Computed values

C15 EuPt2, substitutional Co on the Pt site, 1 in 16
functional: DFT (r2SCAN)
electronic DOS in a window of about ±0.4 eV centered on the Fermi energy: 2.428 states/eV per atom
spin polarization near the Fermi level: 79.07 %
largest atomic spin magnetic moment: 6.905 μB

Pt-Cu-Ag-Bi compound Pt4Cu3AgBi8 (#164)
functional: DFT (r2SCAN)
electronic DOS in a window of about ±0.4 eV centered on the Fermi energy: 0.382 states/eV per atom

Ta-W-Nb compound Ta6W5Nb (#71)
functional: HISS
electronic DOS in a window of about ±0.4 eV centered on the Fermi energy: 0.715 states/eV per atom

Sc2VNi9 (P4/mmm), Zr substituting for V, 1 in 4
functional: HSE12
electronic DOS in a window of about ±0.4 eV centered on the Fermi energy: 0.261 states/eV per atom

γ-pentaniobium trisilicide, substitutional Sb on the Si site, 1 in 12
functional: DFT-PBEsol
electronic DOS in a window of about ±0.4 eV centered on the Fermi energy: 0.641 states/eV per atom

Zr-Ti-Pd compound ZrTi2Pd5 (#99)
functional: DFT-PBEsol
electronic DOS in a window of about ±0.4 eV centered on the Fermi energy: 0.713 states/eV per atom
configurational energy (Imm2 ordering taken as zero): 9.732 meV atom⁻¹

h-TiAl2, substitutional vanadium on the Ti site, 1 in 12
functional: DFT (r2SCAN)
electronic DOS in a window of about ±0.4 eV centered on the Fermi energy: 0.445 states/eV per atom

Ru-Co-Ni-Al compound Ru3CoNi2Al6 (#38)
functional: MS0
remark: doubtful
electronic DOS in a window of about ±0.4 eV centered on the Fermi energy: 0.371 states/eV per atom

tin bismuth selenide Sn5BiSe6 (#12), substitutional Pb on the Sn site (site 3 of 3), 1 in 20
functional: DFT (r2SCAN)
remark: doubtful: the cells may differ in a second way, such as a distortion that only some of them made, so their differences needn't come from the stated change
electronic DOS in a window of about ±0.4 eV centered on the Fermi energy: 0.329 states/eV per atom

SnZr3STe7 (P3m1), -3.6% biaxial strain in the (0001) plane, other dimensions held
functional: MS-PBEl
electronic DOS in a window of about ±0.4 eV centered on the Fermi energy: 0.366 states/eV per atom

hafnium molybdenum germanide HfMoGe (#157), neutral Hf-on-Mo antisite, 27-atom cell
functional: hybrid DFT (HSE06)
electronic DOS in a window of about ±0.4 eV centered on the Fermi energy: 0.570 states/eV per atom

Ca3Cu3Ga6Sn2Si (C2), at 6 GPa
functional: DFT (r2SCAN)
electronic DOS in a window of about ±0.4 eV centered on the Fermi energy: 0.208 states/eV per atom

Zr-Fe-Pt compound Zr2FePt9 (#123), neutral Fe-on-Pt antisite (site 4 of 4), 24-atom cell
functional: DFT-PBEsol
remark: not the ground state
electronic DOS in a window of about ±0.4 eV centered on the Fermi energy: 0.538 states/eV per atom
spin polarization near the Fermi level: -27.56 %
net spin magnetisation per cell: 12.12 μB
largest atomic spin magnetic moment: 3.340 μB

K7CuO4 (Imm2), on the lattice of K7NaO4
functional: vdW-DF3-opt2
electronic DOS in a window of about ±0.4 eV centered on the Fermi energy: 0.409 states/eV per atom

CaCuBi (P4/nmm)
functional: HSEsol
electronic DOS in a window of about ±0.4 eV centered on the Fermi energy: 0.076 states/eV per atom

lanthanum chromium selenide LaCr4Se8 (#166), no spin
functional: LAK
electronic DOS in a window of about ±0.4 eV centered on the Fermi energy: 1.328 states/eV per atom